Calculated properties

Within r2SCAN+rVV10, Cs2BeBr4 in P21/m, monoclinic is found to have a m_h* (∥ b) of 0.60 m_e, a hole eff. mass (7° from bc-plane normal) of 9.0 m_e and a hole effective mass m_h* at 7° from [001] of 14 m_e.
Within r2SCAN, Y2FeCo3Si4 in P-4m2, tetragonal is found to have an interband part of Im ε(ω) at a photon energy of 3 eV of 11 and an interband part of Im ε(ω) at a photon energy of 5 eV of 7.4.